Computed values

CdZn4O5 (space group P21) was studied in DFT (r2SCAN), where its magnetic moment per formula unit equals 0.00 μB.

PuGa (space group I4/mmm) was studied in hybrid DFT (HSE06) (remark: another spin order may be lower), where its magnetic moment per formula unit equals 5.44 μB.